First-principles data

Task: estimate the AMSET without the carriers' screening of phonons (r2SCAN's bands fitted to HSE06's, with spin-orbit coupling) result for ilmenite-type CuO$_{3}$V in No. 148.
Answer: share of polar phonons in the pure crystal's scattering of holes at 300 K 72 %, ratio of the best axis's peak power factor with holes at 300 K by AMSET to the worst axis's at that doping 1.3, peak power factor with holes at 300 K by AMSET along the best axis 11.2 μW/(cm K²), conductivity with 10¹⁹ holes per cm³ at 300 K by AMSET 4 S/cm and mobility with 10¹⁹ holes per cm³ at 300 K by AMSET 3 cm²/(V s)